Task: estimate the r2SCAN with HSE06 band edges result for VSi3 on amorphous ZrO2 (remark: a learned potential made the glass; doubtful).
Answer: hole barrier 3.957 eV

Q: What does r2SCAN+rVV10 with HSE06 band edges give for 1L BiOCl in contact with NiTe₂ (remark: this method failed a lab check: a barrier's change between two contacts, against spectra)?
A: The hole barrier is 3.52 eV.

Q: What does r2SCAN with HSE06 band edges give for a film of V on amorphous ZrO₂ (remark: a learned potential made the glass; doubtful)?
A: The hole barrier is 4.031 eV.

Q: What does r2SCAN with HSE06 band edges give for crystalline Zr3AlC4 on amorphous Al2O3 with 2 O/nm² between them (remark: a learned potential made the glass; doubtful)?
A: The hole barrier is 4.829 eV.

Task: estimate the r2SCAN with HSE06 band edges result for Pt3Ir on amorphous HfO2 (remark: a learned potential made the glass; doubtful).
Answer: hole barrier 2.88 eV

Q: What does r2SCAN with HSE06 band edges give for a film of crystalline Zr₃YC₄ on amorphous ZrO₂, interfacial oxygen 2 nm⁻² (remark: a learned potential made the glass; doubtful)?
A: The hole barrier is 4.324 eV.

Task: estimate the r2SCAN with hybrid band edges result for an amorphous B₀.₉P₀.₁O₁.₆/4H-SiC stack (remark: a learned potential made the glass).
Answer: hole barrier 3.838 eV

Task: estimate the r2SCAN with HSE06 band edges result for Nb3Ir on amorphous ZrO2 (remark: a learned potential made the glass; doubtful).
Answer: hole barrier 4.03 eV

Q: What does r2SCAN with HSE06 band edges give for a film of Ru₃Ti on amorphous ZrO₂ (remark: a learned potential made the glass; doubtful)?
A: The hole barrier is 3.632 eV.

Task: estimate the r2SCAN with HSE06 band edges result for LaPt on amorphous SiO2 (remark: a learned potential made the glass; doubtful).
Answer: hole barrier 6.21 eV

Task: estimate the r2SCAN with HSE06 band edges result for a film of Ag₃Pt on amorphous SiO₂ (remark: a learned potential made the glass; doubtful).
Answer: hole barrier 5.247 eV

Task: estimate the r2SCAN with HSE06 band edges result for a film of NbW on amorphous HfSiO₄ (remark: a learned potential made the glass; doubtful).
Answer: hole barrier 4.61 eV